According to r²SCAN+rVV10, ordered AgIn0.5Ga0.5Te2 (I-42m) (temperature: 300 K) has a lattice thermal conductivity (a) of 1.7 W/(m K), a lattice thermal conductivity (b) of 1.7 W/(m K) and a lattice thermal conductivity (c) of 1.1 W/(m K).

According to r2SCAN, LaCuTeS (P21/c) (temperature: 300 K) has a lattice thermal conductivity of 1.8 W/(m K), an isotopically pure lattice thermal conductivity of 1.8 W/(m K), a lattice thermal conductivity in 100 nm grains of 1.3 W/(m K), a lattice thermal diffusivity of 1.1 mm²/s, an isochoric heat capacity of 1.67 MJ/(m³ K) and a heat capacity weighted anharmonic linewidth percent of frequency of 2.3.

According to r²SCAN+rVV10, Bi2AsS2 (C2/m) (temperature: 600 K) has a lattice thermal conductivity of 0.98 W/(m K), an isotopically pure lattice thermal conductivity of 0.99 W/(m K), a lattice thermal conductivity in 100 nm grains of 0.82 W/(m K), a lattice thermal diffusivity of 0.62 mm²/s, an isochoric heat capacity of 1.59 MJ/(m³ K) and a heat capacity weighted anharmonic linewidth percent of frequency of 7.2.

According to r2SCAN, CuMn2GeS4 (I-42m) (temperature: 300 K) has a lattice thermal conductivity of 2.5 W/(m K), an isotopically pure lattice thermal conductivity of 2.5 W/(m K), a lattice thermal conductivity in 100 nm grains of 1.8 W/(m K), a lattice thermal diffusivity of 1.3 mm²/s, an isochoric heat capacity of 1.85 MJ/(m³ K) and a heat capacity weighted anharmonic linewidth percent of frequency of 3.7.

According to r2SCAN, Ca5Ge2P6 (Pbam) (temperature: 300 K) has a lattice thermal conductivity of 3.4 W/(m K), an isotopically pure lattice thermal conductivity of 3.4 W/(m K), a lattice thermal conductivity in 100 nm grains of 2.6 W/(m K), a lattice thermal diffusivity of 2.0 mm²/s, an isochoric heat capacity of 1.70 MJ/(m³ K) and a heat capacity weighted anharmonic linewidth percent of frequency of 1.5.

At the r2SCAN level, RhSbSe (P213) (temperature: 600 K) shows a lattice thermal conductivity of 7.8 W/(m K), an isotopically pure lattice thermal conductivity of 8.0 W/(m K), a lattice thermal conductivity in 100 nm grains of 5.2 W/(m K), a lattice thermal diffusivity of 3.8 mm²/s, an isochoric heat capacity of 2.03 MJ/(m³ K) and a heat capacity weighted anharmonic linewidth percent of frequency of 0.62.

According to r2SCAN, AlSiP (R3m) (temperature: 600 K) has a lattice thermal conductivity (a) of 38 W/(m K), a lattice thermal conductivity (b) of 38 W/(m K) and a lattice thermal conductivity (c) of 29 W/(m K).

According to r2SCAN, Na2BSO4F3 (P-1) (at 300 K) has a lattice thermal conductivity of 1.1 W/(m K), an isotopically pure lattice thermal conductivity of 1.1 W/(m K), a lattice thermal conductivity in 100 nm grains of 1.0 W/(m K), a lattice thermal diffusivity of 0.45 mm²/s and an isochoric heat capacity of 2.38 MJ/(m³ K).

According to r2SCAN, LiSr4Si4N8F (P4nc) (at 600 K) has a lattice thermal conductivity of 3.2 W/(m K), an isotopically pure lattice thermal conductivity of 3.2 W/(m K), a lattice thermal conductivity in 100 nm grains of 2.6 W/(m K), a lattice thermal diffusivity of 1.2 mm²/s, an isochoric heat capacity of 2.77 MJ/(m³ K) and a heat capacity weighted anharmonic linewidth percent of frequency of 5.2.

According to r²SCAN+rVV10, Ta2PdSe2S4 (C2/m) (temperature: 600 K) has a lattice thermal conductivity (a) of 1.2 W/(m K), a lattice thermal conductivity (b) of 14 W/(m K) and a lattice thermal conductivity (c) of 5.2 W/(m K).

At the r2SCAN level, Ti4GeSi3 (P21/m) (at 600 K) (remark: metallic, and in good metals electrons carry most of the heat; by r2SCAN, their part is 29 W/(m K) at 300 K; the lattice part leaves out scattering by electrons, so may be too high) shows a lattice thermal conductivity of 8.5 W/(m K), an isotopically pure lattice thermal conductivity of 8.8 W/(m K), a lattice thermal conductivity in 100 nm grains of 5.9 W/(m K), a lattice thermal diffusivity of 3.2 mm²/s, an isochoric heat capacity of 2.65 MJ/(m³ K) and a heat capacity weighted anharmonic linewidth percent of frequency of 1.0.

At the r²SCAN+rVV10 level, SrY2Se4 (Cmcm) (temperature: 600 K) shows a lattice thermal conductivity (a) of 1.3 W/(m K), a lattice thermal conductivity (b) of 1.1 W/(m K) and a lattice thermal conductivity (c) of 0.91 W/(m K).

At the r2SCAN level, CaLu2O4 (Pnma) (temperature: 300 K) shows a lattice thermal conductivity of 3.0 W/(m K), an isotopically pure lattice thermal conductivity of 3.1 W/(m K), a lattice thermal conductivity in 100 nm grains of 2.4 W/(m K), a lattice thermal diffusivity of 1.2 mm²/s, an isochoric heat capacity of 2.61 MJ/(m³ K) and a heat capacity weighted anharmonic linewidth percent of frequency of 3.8.

According to r²SCAN+U, MnCrTi(PO4)3 (R3c) (temperature: 300 K) has a lattice thermal conductivity of 3.0 W/(m K), an isotopically pure lattice thermal conductivity of 3.0 W/(m K), a lattice thermal conductivity in 100 nm grains of 2.4 W/(m K), a lattice thermal diffusivity of 1.4 mm²/s, an isochoric heat capacity of 2.21 MJ/(m³ K) and a heat capacity weighted anharmonic linewidth percent of frequency of 2.7.

At the r2SCAN level, Ruddlesden–Popper KLaTiO4 (temperature: 300 K) shows a lattice thermal conductivity of 3.9 W/(m K), an isotopically pure lattice thermal conductivity of 3.9 W/(m K), a lattice thermal conductivity in 100 nm grains of 2.9 W/(m K), a lattice thermal diffusivity of 1.6 mm²/s, an isochoric heat capacity of 2.38 MJ/(m³ K) and a heat capacity weighted anharmonic linewidth percent of frequency of 3.6.

According to r²SCAN+U, Ba2CoTeO6 (Fm-3m) (temperature: 300 K) has a lattice thermal conductivity of 5.9 W/(m K), an isotopically pure lattice thermal conductivity of 6.0 W/(m K), a lattice thermal conductivity in 100 nm grains of 4.3 W/(m K), a lattice thermal diffusivity of 2.4 mm²/s, an isochoric heat capacity of 2.50 MJ/(m³ K) and a heat capacity weighted anharmonic linewidth percent of frequency of 1.7.